compound & space group & system & method & remark & result & experiment \\
\hline
hexagonal Re (10$\bar{1}$1)/α-CdP$_{2}$ (100) & - & - & r2SCAN+rVV10 & this method failed a lab check: work of separation & W$_{sep}$ 3.35 J/m^2 & - \\
SrLaIr & P3m1 & V$_{Ir}^{×}$, vs. pure elements, 27 atoms/cell & PBEsol & - & E$_{f}$ 0.5 eV & - \\
TaNi$_{7}$As$_{2}$ & I4/mmm & - & r2SCAN & - & magnetic moment per atom 0.1 μ_B/atom & - \\
ordered Sr$_{0.5}$Ca$_{0.5}$MgIn & P$\bar{3}$m1 & - & r2SCAN & - & 450 nm reflectance 51 %; 550 nm reflectance 53 %; 633 nm reflectance 59 %; 650 nm reflectance 58 % & - \\
BaCaO2 & Pnma & - & r2SCAN & - & upper limit of the phonon spectrum 507 1/cm; highest Γ-point LO phonon wavenumber 507 1/cm; mean phonon frequency 236 1/cm; first-moment Debye temperature 453 K; widest gap in the phonon density of states 0 1/cm; ZPE 43.9 meV atom⁻¹ & - \\
K3Sc2NpTe6 & C2/m & - & r2SCAN+rVV10 & - & conduction-band density-of-states effective mass 1.4 m_e; N$_{C}$ (300 K) 4e+19 per cm³; energy offset of the next same-spin conduction band 0.02 eV; hole effective mass m$_{p}$* 1.1 m_e; m$_{h}$* (DOS) 1.2 m_e; effective density of states for holes at T = 300 K 3.3e+19 per cm³ & - \\
Ti$_{2}$Co$_{3}$NiAl$_{10}$ & Amm2 & uniaxially strained by -1.6% along [010] & r2SCAN & - & cell length a 5.498 angstrom; b-axis length 5.406 angstrom; cell length c 14.43 angstrom; D$_{calc}$ 4.654 g/cc; mean distance to the closest neighbouring atom 2.462 angstrom; shortest Al–X distance (X in the first shell) 2.379 angstrom & - \\
CsK$_{2}$TiBr$_{6}$ & P1 & - & r2SCAN+U+rVV10 & - & conduction-band effective mass 31.00 m_e & - \\
La$_{5}$Cu$_{2}$Zn$_{5}$ & C2/m & - & r2SCAN & - & average Bader charge of La 1.23 e; average Bader charge of Cu -0.85 e; average Bader charge of Zn -0.89 e & - \\
ZnCdO2 & P4/mmm & - & HSE06 & - & volume 12 Å³ per atom & - \\
ScAg$_{2}$Zn & P4mm & (110)-oriented surface, film thickness 11.7 Å & N12 & - & DOS near E$_{F}$ (about ±0.2 eV) 0.666 states/eV per atom & - \\
cubic GaAs (110)/tetragonal AlGaAs$_{2}$ (100) [zincblende (110)] junction & - & - & r2SCAN+rVV10 with HSE06 band edges & - & E$_{v}$(GaAs) - E$_{v}$(AlGaAs$_{2}$) 0.302 eV; E$_{c}$(GaAs) - E$_{c}$(AlGaAs$_{2}$) -0.142 eV & the interface of GaAs with Ga0.5Al0.5As: valence band offset = 210 meV (GaAs's edge is the higher, deduced from modulation-doped p-channel heterojunction) \\
Ruddlesden-Popper SrLa$_{2}$Al$_{2}$O$_{7}$ & - & - & r2SCAN & - & F$_{vib}$(50 K) 64 meV atom⁻¹; F$_{vib}$(100 K) 63 meV atom⁻¹; F$_{vib}$(200 K) 54 meV atom⁻¹; F$_{vib}$(298 K) 38 meV atom⁻¹; F$_{vib}$(600 K) -49 meV atom⁻¹; F$_{vib}$(1000 K) -220 meV atom⁻¹ & - \\
InSiTe$_{3}$ & P$\bar{3}$1m & - & HSE06 + spin-orbit coupling & - & undoped electrical conductivity over relaxation time at 600 K 0.0023 ×10¹⁸ per Ω m s; undoped electrical conductivity over relaxation time at 900 K 0.064 ×10¹⁸ per Ω m s & - \\
hexagonal BeO (10$\bar{1}$0)/rhombohedral KHoS$_{2}$ (10$\bar{1}$4) & - & - & r2SCAN+rVV10 & - & W$_{sep}$ 1.17 J/m^2; shortest distance across the interface 2.28 angstrom; interfacial dipole 0.797 eV & - \\
LaCrH$_{6}$ & R$\bar{3}$m & - & r2SCAN+rVV10 & not the ground state & formation energy per atom -0.3 eV atom⁻¹ & - \\
RhPdCuSn & F$\bar{4}$3m & - & r2SCAN & - & unscreened free-carrier plasma energy ħω_p 5.95 eV; lowest bulk plasmon energy 13.31 eV; plasmonic quality factor −ε$_{1}$/ε$_{2}$ at 633 nm 0.37; total solar absorptance of an opaque surface 40 %; visible transmittance T$_{vis}$ at a film thickness of 10 nm 36 %; average imaginary part of the interband relative permittivity (800–2500 nm) 18 & - \\
cobalt dititanate (CoTi$_{2}$O$_{5}$) & Cmcm & - & r2SCAN+U & - & pressure coefficient of the band gap dE_g/dP -8.4 meV/GPa; calculated band-gap deformation potential dE_g/d ln V 1.57 eV; calculated derivative of the smallest direct gap with respect to ln V 1.28 eV; logarithmic derivative of the magnetic moment with respect to volume 0.04; inverse volume compressibility 187 GPa & - \\
tetragonal TiAl$_{3}$ (101)/orthorhombic Ba$_{2}$ZnAs$_{2}$ (110) Schottky contact & - & - & r2SCAN+rVV10 with HSE06 band edges & this method failed a lab check: a barrier's change between two metals on one substrate & Φ$_{Bn}$ 0.37 eV; Φ$_{Bp}$ 0.75 eV & - \\
HgCd2SeS2 & Cmc21 & - & AMSET without the carriers' screening of phonons (r2SCAN's bands fitted to HSE06's, with spin-orbit coupling) & - & ratio of POP to total scattering rate for holes in the pristine crystal at T = 600 K 94 %; best-to-worst-axis S²σ ratio at 600 K from AMSET, at the hole concentration that maximises the best-axis S²σ 1.5; (S²σ)_max for hole doping along the highest-PF axis (AMSET, T = 600 K) 10.1 μW/(cm K²); AMSET-predicted p-type electrical conductivity at a carrier density of 10¹⁹ cm⁻³ and T = 600 K 8 S/cm; AMSET carrier mobility at a p-type doping level of 10¹⁹ cm⁻³ and T = 600 K 5 cm²/(V s) & - \\
θ-aluminum(III) oxide & C2/m & V$_{Al}$ & HSE06 & v_Al(-3) may not be converged; shallow levels aren't counted & lowest stable charge state -3 e & - \\
Ni2CuAl & P4/mmm & - & r2SCAN+rVV10 & - & volume 11 Å³ per atom & - \\
Lu$_{2}$BiSbO$_{6}$ & R3 & biaxial ε$_{∥}$ = -1%, (0001) plane & WC & - & calculated band gap 2.8 eV & - \\
ordered Hg$_{0.6}$Zn$_{0.4}$S & Imm2 & - & PBEsol & - & wavenumber of the lowest-lying optical phonon at the Brillouin zone centre (negative if imaginary) 24.88 1/cm; isotropic average of the lattice thermal conductivity tensor at 300 K 1.591 W m⁻¹ K⁻¹; orientation-averaged phonon thermal conductivity at 300 K for isotopically pure material 1.609 W m⁻¹ K⁻¹ & - \\
LaHgSi & Cmcm & - & r2SCAN & - & bandwidth of hyperbolic dispersion 0.00 eV; average imaginary part of the interband relative permittivity (800–2500 nm) 29 & - \\
Pd$_{8}$GaSi$_{2}$ & C2/m & - & r2SCAN & - & shortest Pd–Si distance 2.35 angstrom; shortest Pd–Ga distance 2.51 angstrom & - \\
PdCrGeO$_{6}$ & P4$_{2}$nm & - & r2SCAN & - & bulk modulus B 249 GPa & - \\
beta-lithium orthophosphate & - & - & r2SCAN & signs depend on the cell's orientation & r$_{33}$ 0.98 pm/V; r$_{13}$ -0.40 pm/V; r$_{23}$ -0.31 pm/V; r$_{51}$ -0.28 pm/V; r$_{42}$ -0.20 pm/V & - \\
Sc$_{5}$Rh$_{2}$In$_{4}$ & Pbam & V$_{Rh}^{×}$, Rh-rich chemical potentials & r2SCAN & - & E$_{f}$ 2.1 eV & - \\
germanium ditelluride (GeTe$_{2}$) & I$\bar{4}$2d & - & r2SCAN & - & ordinary index of refraction n$_{o}$ (E ⊥ c) 3.255; n$_{c}$ 3.390 & - \\
MoWS2Te2 & P-6m2 & - & HSE06 & - & calculated electronic gap between occupied and empty levels 0.122 eV & - \\
Sc3Au3Sb4 & I-43d & - & r2SCAN & - & bulk modulus B 90 GPa & - \\